{"formula": "NbTi3C4(100) surface", "sg": "Pm-3m, #221", "xc": "r2SCAN", "adsorption energy of intact H2 (r²SCAN) [eV]": -0.13}
{"formula": "Be3Nb(0001) surface", "sg": "R-3m, #166", "xc": "r2SCAN", "adsorption energy of intact H2 (r²SCAN) [eV]": -0.34}